| Compound | Theory | Remark | Result |
|---|---|---|---|
| NdSe2(100) [P21/c] on top of Ga2O3(100) [C2/m] | r2SCAN+rVV10 with HSE06 band edges | 4f levels left out | valence band offset ΔEv (positive if lower in Ga2O3) 2.21 eV; conduction band offset ΔEc (positive if lower in Ga2O3) -1.52 eV |
| CdP2(100) [Pna21] on top of Cs2TeCl6(111) [Fm-3m], fit 2 | r2SCAN+rVV10 with HSE06 band edges | - | valence band offset ΔEv (positive if lower in Cs2TeCl6) 2.18 eV; conduction band offset ΔEc (positive if lower in Cs2TeCl6) 1.11 eV |
| K2Te(110) [Fm-3m] on top of Sr2SnS4(100) [Ama2], fit 2 | r2SCAN+rVV10 with HSE06 band edges | - | valence band offset ΔEv (positive if lower in Sr2SnS4) 1.75 eV; conduction band offset ΔEc (positive if lower in Sr2SnS4) 0.948 eV |
| Sr2SnS4(010) [Ama2] on top of La2SiO5(10-1) [P21/c] | r2SCAN+rVV10 with HSE06 band edges | - | valence band offset ΔEv (positive if lower in La2SiO5) 1.35 eV; conduction band offset ΔEc (positive if lower in La2SiO5) -1.31 eV |